Simulation summary

r²SCAN+U predicts that γ-MnO2 (space group C2/m, No. 12) has a cell volume (18 atoms) of 174.4 Å³.

DFT-LDA gives ScInGa2O6 (space group R3) a cell volume (hexagonal axes, Z = 3) of 316.1 Å³ and a volume per atom of 10.54 Å³.

r²SCAN+U gives Mg4Mo2O9 (space group C2/c) a cell volume (Z = 4) of 638.4 Å³.

DFT (PBEsol) gives cubic intermetallic Pd2ZrIn (space group Fm-3m, No. 225) a cell volume (Z = 4) of 278.7 Å³.

r2SCAN meta-GGA predicts that tetragonal strontium gallium phosphide SrGaP (space group P4/nmm, No. 129) has a cell volume of 163.2 Å³ and a number of atoms in the cell of 6.

rev-vdW-DF2 predicts that tetragonal ordered Ge0.5Sn0.5OBr (space group P4mm, No. 99) has a cell volume (6 atoms) of 110.9 Å³.

r²SCAN+U+rVV10 gives CoPO3F (space group Cmc21) a cell volume (Z = 4) of 271.2 Å³.

r²SCAN+rVV10 predicts that orthorhombic tin niobium oxide Sn2Nb2O5 (space group Pma2, No. 28) has a cell volume of 252.7 Å³ and a number of formula units Z of 2.

TM gives cubic intermetallic Pd6HfSn (space group Fm-3m, No. 225) a cell volume (32 atoms) of 500.8 Å³.

r²SCAN+D3(BJ) gives trigonal Pt4HfSe9Te (space group P3m1, No. 156) a cell volume (15 atoms) of 334.7 Å³.

MACE-MPA-0 (machine-learned potential) predicts that monoclinic SnPb4TeS4 (space group Cm, No. 8) has a cell volume of 573.7 Å³ and a number of atoms in the cell of 20.

rev-vdW-DF2 predicts that tetragonal ordered CdS0.5Te0.5 (space group P-4m2, No. 115) has a cell volume (4 atoms) of 120.6 Å³.

MACE-MPA-0 (machine-learned potential) predicts that orthorhombic cobalt zinc silicide Co2ZnSi (space group Cmmm, No. 65) has a cell volume of 89.84 Å³ and a number of formula units Z of 2.

r2SCAN meta-GGA gives orthorhombic ordered La2AsTe0.5S0.5 (space group Imma, No. 74) a cell volume (32 atoms) of 956.5 Å³.

r2SCAN meta-GGA predicts that hexagonal thorium aluminum carbide Th2AlC (space group P63/mmc, No. 194) has a cell volume of 194.7 Å³ and a number of formula units Z of 2.

SCAN+rVV10 gives tetragonal ordered Hf0.5Zr0.5Zn (space group P4/mmm, No. 123) a cell volume (4 atoms) of 70.53 Å³ and a volume per atom of 17.63 Å³.